- Ba2TaTiO6 in P4/mmm: DFT-r2SCAN elastic modulus C$_{33}$ 310.6 GPa, elastic modulus C$_{44}$ 108.9 GPa, Voigt-Reuss-Hill Poisson ratio ν$_{VRH}$ 0.243, polycrystalline longitudinal sound velocity 6.642 km/s, transverse elastic wave velocity in the polycrystal 3.868 km/s, θ$_D$ from the mean sound velocity 539.2 K
- NaYIn$_2$I$_6$ in R3: DFT-r2SCAN elastic modulus C$_{33}$ 14.79 GPa, elastic modulus C$_{44}$ 5.91 GPa, Voigt-Reuss-Hill Poisson ratio ν$_{VRH}$ 0.359, polycrystalline longitudinal sound velocity 2.114 km/s, transverse elastic wave velocity in the polycrystal 0.992 km/s, θ$_D$ from the mean sound velocity 94.78 K
- SbSeBr in P63mc: rev-vdW-DF2 elastic modulus C$_{33}$ 29.19 GPa, elastic modulus C$_{44}$ 10.66 GPa, Voigt-Reuss-Hill Poisson ratio ν$_{VRH}$ 0.268
- Pt$_3$Pd$_4$ in R3: DFT-r2SCAN elastic modulus C$_{33}$ 312.0 GPa, elastic modulus C$_{44}$ 46.82 GPa, Voigt-Reuss-Hill Poisson ratio ν$_{VRH}$ 0.394, polycrystalline longitudinal sound velocity 4.262 km/s, transverse elastic wave velocity in the polycrystal 1.783 km/s, θ$_D$ from the mean sound velocity 243.2 K